compound	space group	theory	long-wavelength limit of the optical refractive index n∞	electronic dielectric constant	589 nm refractive index	long-wavelength birefringence	refractive-index anisotropy at 589 nm	lowest photon energy with direct absorption coefficient α_dir ≥ 1 μm⁻¹ [eV]
C12H12CuN12	C2/c	r2SCAN+rVV10 shifted to the HSE06 gap	1.84	3.40	1.92	0.451	0.577	2.72